First-principles data

GaAlNSb (P3m1) / r2SCAN+rVV10 / unit cell volume: 74.94 Å³ / number of atoms in the cell: 4 / volume per atom: 18.74 Å³
BaHg (Pm$\bar{3}$m) / PBEsol / volume of the unit cell (Z = 1): 68.09 Å³
Ge$_{2}$CSe$_{6}$ (C222) / LDA / volume of the conventional unit cell: 533.4 Å³ / number of formula units Z: 2
Sc$_{2}$CrF$_{8}$ (C2/m) / r2SCAN+rVV10 / conventional cell volume (Z = 2): 275.0 Å³
fcc Ni / PBEsol / cell volume V: 41.54 Å³ / number of atoms in the cell: 4
Na$_{2}$SrGeBr$_{6}$ (R3) / PET-OMAD-S (machine-learned potential) / unit-cell volume (hexagonal axes): 931.9 Å³ / number of atoms in the cell: 30
BiSe$_{2}$ (C2/m) / r2SCAN+rVV10 / unit cell volume (12 atoms): 361.0 Å³ / volume per atom: 30.08 Å³
TbCuSb$_{2}$ (P4/nmm) / r²SCAN / unit cell volume (Z = 2): 182.7 Å³ / volume per atom: 22.84 Å³
Rb3Ac2AuS4 (P21/m) / r²SCAN / cell volume (Z = 2): 692.8 Å³
Ta$_{4}$Al$_{23}$ (P6$_{3}$/mmc) / PBEsol / cell volume (54 atoms): 922.6 Å³
Sr2Zn3Ge (Pmm2) / MS-B86bl / cell volume V: 154.4 Å³ / number of atoms in the cell: 6
BaSrPd$_{2}$Zn$_{2}$ (C2/m) / MACE-MPA-0 (machine-learned potential) / unit-cell volume: 312.4 Å³ / number of formula units Z: 2 / volume per atom: 26.03 Å³